formula	space group	functional	harmonic phonon heat capacity at 298 K calculated with a machine-learned potential [J/(mol K)]
FeGaB	Cmmm, no. 65	PET-OMat, harmonic, at constant volume, on a structure that the potential relaxed and DFT didn't	59.4
YGe3N5	P2_1/c, no. 14	PET-MAD, harmonic, at constant volume, on a structure that the potential relaxed and DFT didn't	155.7
Al2TiTe5	C2/m, no. 12	PET-OMat, harmonic, at constant volume, on a structure that the potential relaxed and DFT didn't	188.8
Y4Al2O	I4/mmm	a learned potential, harmonic, at constant volume, without any electrons' part, on a structure that the potential relaxed and DFT didn't	160.3